Simulation summary

[r2SCAN+U] tetragonal NaPu4Cl10 in I4/m: cell volume V (Z = 2) = 810.6 Å³
[r²SCAN] monoclinic BeB2C2 in Pm: unit-cell volume = 39.65 Å³, number of atoms in the cell = 5
[r²SCAN] A15 Mo3Ge: cell volume = 120.0 Å³, number of atoms in the cell = 8
[HSE06] wurtzite-kesterite Cu2ZnSiS4: unit cell volume = 293.7 Å³, number of atoms in the cell = 16, volume per atom = 18.36 Å³
[PET-MAD-S 1.6 (machine-learned potential)] Pd3Au3Ga2 in P-62m: unit-cell volume = 126.6 Å³, number of atoms in the cell = 8
[r2SCAN+D3(BJ)] rhombohedral Hf3VC3N in R3m: unit cell volume (hexagonal axes, Z = 3) = 270.8 Å³
[r2SCAN+SOC] Mg6La4CuAg in Fmm2: cell volume (Z = 4) = 1277 Å³
[r²SCAN] rhombohedral MgIn3Sn3 in R-3: unit cell volume (hexagonal axes, Z = 6) = 1087 Å³